Calculated properties

We ran r²SCAN on CaMgFe4O6 (C2/m) (remark: doubtful: the cell and its end members may not have kept one structure) and found that its mixing energy relative to MgFe2O3 and CaFe2O3 in the Immm structure is -5.917 meV/atom.